DFT results

[r2SCAN+rVV10] non-crystalline Al22.7Zr11Lu4.2O62.2 (remark: a learned potential made the glass): mass density (ρ) = 4.72 g/cm^3
[r²SCAN] lithium gallium vanadium nitride (LiGa2VN4) (Pmn2_1, #31): calculated density = 4.69 g/cm^3, cohesive energy = 4.68 eV per atom
[r²SCAN] aluminum rhodium oxide (AlRhO3) (C2/m, #12): calculated density = 5.60 g/cm^3, ΔE vs. competing phases = 91 meV per atom, cohesive energy = 5.54 eV per atom
[r2SCAN+rVV10] non-crystalline Si31Sr3.4O65.5 (remark: a learned potential made the glass): mass density (ρ) = 2.450 g/cm^3, modulus of elasticity in tension = 64.396 GPa, mean coordination of the cations = 4.159, mean nearest-neighbour bond distance = 1.753 Å, energy of formation ΔE_f = -2.999 eV per atom
[r2SCAN+rVV10] silver bismuth oxide (Ag3Bi4O12) (Im-3, #204): calculated density = 8.16 g/cm^3, ΔE vs. competing phases = 43 meV per atom, cohesive energy = 3.60 eV per atom, total density of states (TDOS) at E_F = 0.25 per eV per atom
[r2SCAN+U] magnesium titanium vanadium oxide (Mg14TiVO16) (P4/mmm, #123): calculated density = 3.80 g/cm^3
[r2SCAN+rVV10] non-crystalline Si20.1Al15.8O64 (remark: a learned potential made the glass): mass density (ρ) = 2.533 g/cm^3, modulus of elasticity in tension = 86.455 GPa, mean coordination of the cations = 4.124, mean nearest-neighbour bond distance = 1.696 Å, energy of formation ΔE_f = -3.022 eV per atom
[r²SCAN] La-Co-Ga compound La3Co2Ga2 (Immm, #71): calculated density = 6.64 g/cm^3
[r²SCAN] barium copper sulfide (BaCu3S3) (Pm-3n, #223): calculated density = 5.21 g/cm^3, ΔE vs. competing phases = -22 meV per atom, cohesive energy = 4.14 eV per atom, total density of states (TDOS) at E_F = 0.29 per eV per atom
[r²SCAN] rubidium zinc bromide (RbZnBr3) (P2_1, #4): calculated density = 3.39 g/cm^3, ΔE vs. competing phases = 7 meV per atom, cohesive energy = 2.70 eV per atom
[r2SCAN+rVV10] HgGeSe (C2/m): calculated density = 7.26 g/cm^3
[r²SCAN] silver molybdenum oxide (Ag2Mo3O10) (C2/m, #12): calculated density = 4.76 g/cm^3
[r²SCAN] Cu-Au-Al compound Cu3Au4Al (I4/mmm, #139): calculated density = 14.1 g/cm^3
[r²SCAN] cadmium rhodium selenide (CdRh2Se4) (C2/m, #12): calculated density = 6.948 g/cm^3, ⟨d_NN⟩ = 2.542 Å, cell length a = 13.93 Å, unit-cell parameter b = 3.755 Å, c-axis lattice parameter = 6.540 Å, β (conventional cell) = 117.6 deg
[r2SCAN+rVV10] non-crystalline GeAsSbSe (atomic ratio Ge:As:Sb:Se = 6:6:13:75) (remark: a learned potential made the glass): mass density (ρ) = 4.592 g/cm^3, modulus of elasticity in tension = 15.218 GPa, average coordination number Z = 2.350, mean nearest-neighbour bond distance = 2.473 Å, energy of formation ΔE_f = -0.061 eV per atom
[r²SCAN] magnesium tungsten oxide (Mg3WO6) (R3, #146): calculated density = 5.589 g/cm^3, ⟨d_NN⟩ = 1.956 Å, cell length a = 5.124 Å, c-axis lattice parameter = 13.83 Å, mean distance between the tungsten site and the 6 closest atoms = 1.933 Å
[r²SCAN] B3In2P5 (Imm2, #44): calculated density = 4.291 g/cm^3, ⟨d_NN⟩ = 2.084 Å, cell length a = 3.480 Å, unit-cell parameter b = 18.64 Å, c-axis lattice parameter = 4.974 Å, mean distance between the indium site and the 4 closest atoms = 2.492 Å
[r2SCAN+U+rVV10] F16Mo4Se (P-1, #2): calculated density = 4.24 g/cm^3
[r2SCAN+rVV10] CF4 (I-42m, #121): calculated density = 2.43 g/cm^3, cohesive energy = 4.29 eV per atom
[r²SCAN] copper scandium oxide (CuScO) (P-1, #2), non-spin-polarized: calculated density = 5.28 g/cm^3, cohesive energy = 5.75 eV per atom, total density of states (TDOS) at E_F = 0.225 per eV per atom
[r2SCAN+rVV10] Si0.58Ge0.33B0.09O1.955 glass (remark: a learned potential made the glass): mass density (ρ) = 2.673 g/cm^3, modulus of elasticity in tension = 54.212 GPa, mean coordination of the cations = 3.932, mean nearest-neighbour bond distance = 1.646 Å, energy of formation ΔE_f = -2.505 eV per atom
[r²SCAN] zinc indium aluminum telluride (ZnInAlTe4) (I-4, #82): calculated density = 5.18 g/cm^3, ΔE vs. competing phases = -1 meV per atom, cohesive energy = 2.91 eV per atom
[r2SCAN+rVV10] potassium bismuth oxide (K3BiO3) (P2_13, #198): calculated density = 4.39 g/cm^3, ΔE vs. competing phases = -75 meV per atom, cohesive energy = 3.53 eV per atom
[r²SCAN] Ho-Ni-Cu-Pb compound Ho8NiCu8Pb7 (Cm, #8), non-spin-polarized: calculated density = 10.77 g/cm^3, total density of states (TDOS) at E_F = 0.374 per eV per atom